Crystal & Space group & Case & Method & Energy of the lowest bright exciton [eV] & Refractive index at 589 nm with excitons \\
\hline
CsCoC₄O₄ & No. 82 & -1.5% biaxial strain in the (001) plane & HSE06+BSE & 2.993 & 1.898 \\